Simulation summary

Within PBEsol, hexagonal MnAl$_6$Ge$_2$ (P-62m, #189) is found to have a conventional cell volume (9 atoms) of 141.7 Å³ and a volume per atom of 15.74 Å³.
rhombohedral KNaLiLaI$_6$ (R3, #146) was studied in r2SCAN, where its conventional cell volume (hexagonal axes, Z = 3) equals 1252 Å³ and its volume per atom equals 41.74 Å³.
KRb3Tl4S4 (P3m1) was studied in LDA, where its conventional cell volume equals 372.4 Å³ and its number of formula units Z equals 1.
SrMg2As2 (I4/mmm) was studied in r2SCAN, where its conventional cell volume (Z = 2) equals 243.9 Å³ and its volume per atom equals 24.39 Å³.
monoclinic Pb$_3$Bi$_{24}$ThTe$_{12}$Se$_{12}$S$_4$ (Cm, #8) was studied in r2SCAN+rVV10, where its conventional cell volume (112 atoms) equals 3560 Å³.
monoclinic Cd$_3$Te$_2$Se (Cc, #9) was studied in r2SCAN+rVV10, where its conventional cell volume equals 778.3 Å³, its number of atoms in the cell equals 24 and its volume per atom equals 32.43 Å³.
Within PBE, B2 TiZn is found to have a conventional cell volume (2 atoms) of 31.17 Å³.
Within PET-OMAD-S (machine-learned potential), monoclinic lithium azide (LiN$_3$) (C2/m, #12) is found to have a conventional cell volume of 84.71 Å³ and a number of formula units Z of 2.